First-principles data

At the r²SCAN+rVV10 level, wolframite InNbO4 (010)/orthorhombic BaCl2 (001) shows a work of separation of 0.617 J/m2, a minimum atom–atom distance between film and substrate of 2.55 Å and an interface dipole potential step ΔV of 0.389 eV.